Computed values

Task: estimate the linear response in PBEsol result for hexagonal ZnTi3N2 (space group P6_3/mmc).
Answer: λe-ph 0.35

Q: What does HSE06 give for Mg2YCu2 (space group I4/mmm)?
A: The DOS near EF (about ±0.2 eV) is 0.473 states/eV per atom.